First-principles data

With r²SCAN, we obtain for Y<sub>2</sub>PbO<sub>2</sub> (I4/mmm) an absorption cross section per particle volume (C<sub>abs</sub>/V) for a small sphere immersed in water, 400 to 700 nm of 29 μm²/μm³ and an absorption cross section per particle volume (C<sub>abs</sub>/V) for a small sphere immersed in water, 700 to 1350 nm of 2.5 μm²/μm³. With r²SCAN, we obtain for Y2Ni2Ag3 (Cmmm) an absorption cross section per particle volume (C<sub>abs</sub>/V) for a small sphere immersed in water, 400 to 700 nm of 17 μm²/μm³ and an absorption cross section per particle volume (C<sub>abs</sub>/V) for a small sphere immersed in water, 700 to 1350 nm of 5.2 μm²/μm³. With r²SCAN, we obtain for Ca2Ru2BP2 (C2/m) an absorption cross section per particle volume (C<sub>abs</sub>/V) for a small sphere immersed in water, 400 to 700 nm of 15 μm²/μm³ and an absorption cross section per particle volume (C<sub>abs</sub>/V) for a small sphere immersed in water, 700 to 1350 nm of 8.0 μm²/μm³. With r²SCAN, we obtain for RhNi<sub>2</sub>Ti<sub>3</sub> (P2/m) an absorption cross section per particle volume (C<sub>abs</sub>/V) for a small sphere immersed in water, 400 to 700 nm of 11 μm²/μm³ and an absorption cross section per particle volume (C<sub>abs</sub>/V) for a small sphere immersed in water, 700 to 1350 nm of 5.4 μm²/μm³. Calculations on IrNi<sub>7</sub> (Fm-3m) with r²SCAN yield an absorption cross section per particle volume (C<sub>abs</sub>/V) for a small sphere immersed in water, 400 to 700 nm of 11 μm²/μm³ and an absorption cross section per particle volume (C<sub>abs</sub>/V) for a small sphere immersed in water, 700 to 1350 nm of 3.2 μm²/μm³. Calculations on Zn<sub>2</sub>Pt<sub>3</sub>W (P4/mmm) with r²SCAN yield an absorption cross section per particle volume (C<sub>abs</sub>/V) for a small sphere immersed in water, 400 to 700 nm of 14 μm²/μm³ and an absorption cross section per particle volume (C<sub>abs</sub>/V) for a small sphere immersed in water, 700 to 1350 nm of 4.5 μm²/μm³. Calculations on Ag<sub>5</sub>ScLa<sub>6</sub> (Cmmm) with r²SCAN yield an absorption cross section per particle volume (C<sub>abs</sub>/V) for a small sphere immersed in water, 400 to 700 nm of 25 μm²/μm³ and an absorption cross section per particle volume (C<sub>abs</sub>/V) for a small sphere immersed in water, 700 to 1350 nm of 5.7 μm²/μm³. Calculations on Ni<sub>2</sub>CoLa (R3m) with r²SCAN yield an absorption cross section per particle volume (C<sub>abs</sub>/V) for a small sphere immersed in water, 400 to 700 nm of 16 μm²/μm³ and an absorption cross section per particle volume (C<sub>abs</sub>/V) for a small sphere immersed in water, 700 to 1350 nm of 4.4 μm²/μm³. Calculations on Ga<sub>4</sub>Pd<sub>2</sub>Zr<sub>3</sub> (C2/m) with r²SCAN yield an absorption cross section per particle volume (C<sub>abs</sub>/V) for a small sphere immersed in water, 400 to 700 nm of 14 μm²/μm³ and an absorption cross section per particle volume (C<sub>abs</sub>/V) for a small sphere immersed in water, 700 to 1350 nm of 4.8 μm²/μm³. Calculations on Zn<sub>4</sub>Ni<sub>5</sub>Mo (P4/mmm) with r²SCAN yield an absorption cross section per particle volume (C<sub>abs</sub>/V) for a small sphere immersed in water, 400 to 700 nm of 18 μm²/μm³ and an absorption cross section per particle volume (C<sub>abs</sub>/V) for a small sphere immersed in water, 700 to 1350 nm of 4.5 μm²/μm³. Calculations on MoSc<sub>6</sub>Sb<sub>2</sub> (P-62m) with r²SCAN yield an absorption cross section per particle volume (C<sub>abs</sub>/V) for a small sphere immersed in water, 400 to 700 nm of 15 μm²/μm³ and an absorption cross section per particle volume (C<sub>abs</sub>/V) for a small sphere immersed in water, 700 to 1350 nm of 4.3 μm²/μm³. Calculations on InNi<sub>7</sub>Sb<sub>2</sub> (I4/mmm) with r²SCAN yield an absorption cross section per particle volume (C<sub>abs</sub>/V) for a small sphere immersed in water, 400 to 700 nm of 22 μm²/μm³ and an absorption cross section per particle volume (C<sub>abs</sub>/V) for a small sphere immersed in water, 700 to 1350 nm of 3.7 μm²/μm³. Calculations on NiSc<sub>4</sub>Ge<sub>3</sub> (Pmm2) with r²SCAN yield an absorption cross section per particle volume (C<sub>abs</sub>/V) for a small sphere immersed in water, 400 to 700 nm of 16 μm²/μm³ and an absorption cross section per particle volume (C<sub>abs</sub>/V) for a small sphere immersed in water, 700 to 1350 nm of 6.5 μm²/μm³. Calculations on Cu<sub>5</sub>PdY<sub>6</sub> (Cmmm) with r²SCAN yield an absorption cross section per particle volume (C<sub>abs</sub>/V) for a small sphere immersed in water, 400 to 700 nm of 31 μm²/μm³ and an absorption cross section per particle volume (C<sub>abs</sub>/V) for a small sphere immersed in water, 700 to 1350 nm of 6.3 μm²/μm³. With r²SCAN, we obtain for AuCuSb<sub>3</sub> (P-6c2) an absorption cross section per particle volume (C<sub>abs</sub>/V) for a small sphere immersed in water, 400 to 700 nm of 13 μm²/μm³ and an absorption cross section per particle volume (C<sub>abs</sub>/V) for a small sphere immersed in water, 700 to 1350 nm of 1.9 μm²/μm³. With r²SCAN, we obtain for Rh<sub>4</sub>Ni<sub>4</sub>Co (I4/mmm) an absorption cross section per particle volume (C<sub>abs</sub>/V) for a small sphere immersed in water, 400 to 700 nm of 11 μm²/μm³ and an absorption cross section per particle volume (C<sub>abs</sub>/V) for a small sphere immersed in water, 700 to 1350 nm of 2.5 μm²/μm³. Calculations on Al<sub>12</sub>Ir<sub>6</sub>Ba (R-3m) with r²SCAN yield an absorption cross section per particle volume (C<sub>abs</sub>/V) for a small sphere immersed in water, 400 to 700 nm of 14 μm²/μm³ and an absorption cross section per particle volume (C<sub>abs</sub>/V) for a small sphere immersed in water, 700 to 1350 nm of 9.9 μm²/μm³. Calculations on Ir<sub>7</sub>Hf<sub>4</sub>Si<sub>6</sub> (Im-3m) with r²SCAN yield an absorption cross section per particle volume (C<sub>abs</sub>/V) for a small sphere immersed in water, 400 to 700 nm of 6.2 μm²/μm³ and an absorption cross section per particle volume (C<sub>abs</sub>/V) for a small sphere immersed in water, 700 to 1350 nm of 1.2 μm²/μm³. Calculations on BiIn<sub>2</sub>Pt<sub>3</sub> (Cmcm) with r²SCAN yield an absorption cross section per particle volume (C<sub>abs</sub>/V) for a small sphere immersed in water, 400 to 700 nm of 18 μm²/μm³ and an absorption cross section per particle volume (C<sub>abs</sub>/V) for a small sphere immersed in water, 700 to 1350 nm of 4.8 μm²/μm³. With r²SCAN, we obtain for Ba2Pd5In4 (Fmmm) an absorption cross section per particle volume (C<sub>abs</sub>/V) for a small sphere immersed in water, 400 to 700 nm of 26 μm²/μm³ and an absorption cross section per particle volume (C<sub>abs</sub>/V) for a small sphere immersed in water, 700 to 1350 nm of 5.9 μm²/μm³. With r²SCAN, we obtain for Au<sub>6</sub>Pd<sub>5</sub>Hf (Immm) an absorption cross section per particle volume (C<sub>abs</sub>/V) for a small sphere immersed in water, 400 to 700 nm of 16 μm²/μm³ and an absorption cross section per particle volume (C<sub>abs</sub>/V) for a small sphere immersed in water, 700 to 1350 nm of 5.0 μm²/μm³. Calculations on Ga<sub>2</sub>Ag<sub>2</sub>Y<sub>5</sub> (Cmce) with r²SCAN yield an absorption cross section per particle volume (C<sub>abs</sub>/V) for a small sphere immersed in water, 400 to 700 nm of 25 μm²/μm³ and an absorption cross section per particle volume (C<sub>abs</sub>/V) for a small sphere immersed in water, 700 to 1350 nm of 6.0 μm²/μm³. With r²SCAN, we obtain for BiY<sub>5</sub>S<sub>4</sub> (C2/m) an absorption cross section per particle volume (C<sub>abs</sub>/V) for a small sphere immersed in water, 400 to 700 nm of 30 μm²/μm³ and an absorption cross section per particle volume (C<sub>abs</sub>/V) for a small sphere immersed in water, 700 to 1350 nm of 12 μm²/μm³. Calculations on Pt<sub>2</sub>RhW (I-4m2) with r²SCAN yield an absorption cross section per particle volume (C<sub>abs</sub>/V) for a small sphere immersed in water, 400 to 700 nm of 6.1 μm²/μm³ and an absorption cross section per particle volume (C<sub>abs</sub>/V) for a small sphere immersed in water, 700 to 1350 nm of 3.4 μm²/μm³.